DFT results

V₃Te₄Se₂ in P3m1 by r2SCAN+rVV10 => DOS at EF with SOC 0.16 per eV per atom
NiCrTe2 in P21/c by r2SCAN+rVV10 => DOS at EF with SOC 0.30 per eV per atom
YScPt₄In₂ in P6̄m2 by r2SCAN meta-GGA => DOS at EF with SOC 0.53 per eV per atom
rock-salt tin antimonide in Fm3̄m by r2SCAN+rVV10 => DOS at EF with SOC 0.37 per eV per atom
La₂CuHfS₅ in Cmc2₁ by r2SCAN meta-GGA => DOS at EF with SOC 0.18 per eV per atom, E_coh (SOC) 5.54 eV atom⁻¹
FeNiIrGa in F4̄3m by r2SCAN meta-GGA => DOS at EF with SOC 0.83 per eV per atom
Fr2LiYbI6 in Fm-3m by r2SCAN+rVV10 => DOS at EF with SOC 0.73 per eV per atom
Pt₂Ag₂B in P4/mbm by r2SCAN meta-GGA => DOS at EF with SOC 0.14 per eV per atom
La₂Te in I4/mmm by r2SCAN+rVV10 => DOS at EF with SOC 0.88 per eV per atom
Sr2RhIr in Amm2 by r2SCAN meta-GGA => DOS at EF with SOC 0.49 per eV per atom
Ba₆IrAu₃ in P2₁/c by r2SCAN meta-GGA => DOS at EF with SOC 0.59 per eV per atom
HfFeAl₄ in Pmma by r2SCAN meta-GGA => DOS at EF with SOC 0.35 per eV per atom, E_coh (SOC) 4.43 eV atom⁻¹
MgZrSb in I4/mmm by r2SCAN meta-GGA => DOS at EF with SOC 0.47 per eV per atom
Ta₂NbRh₃ in Pmma by r2SCAN meta-GGA => DOS at EF with SOC 0.77 per eV per atom, E_coh (SOC) 6.67 eV atom⁻¹
uranium dodecaboride in Fm3̄m by r2SCAN meta-GGA => DOS at EF with SOC 0.30 per eV per atom
kagome metal potassium vanadium antimonide by r2SCAN+rVV10 => DOS at EF with SOC 0.36 per eV per atom